Calculations on BaCdP (C2/m) with r2SCAN+rVV10 yield a volume of 29.1 Å³ per atom.
Calculations on Tl₆In₃Br₁₄ (P3) with r2SCAN+rVV10 yield an energy above the ground-state hull of 45 meV/atom, an E_coh of 2.80 eV/atom, a ρ_calc of 5.72 g/cm^3 and a formation enthalpy with spin-orbit coupling of -0.896 eV/atom.
Calculations on Hf₃CuZn₃ (Imm2) with r²SCAN yield an average net Bader charge per Hf atom of 1.19 e, an average net Bader charge per Cu atom of -0.92 e and an average net Bader charge per Zn atom of -0.88 e.
Calculations on RbBaMnS₄ (P2₁/m) with r2SCAN+rVV10 yield an effective density of states in the valence band at 300 K of 5.2e+19 cm^-3, an energy separation to the next valence band of the same spin of 0.00 eV and an energy separation between the spin-up and spin-down valence-band maxima of 0.27 eV.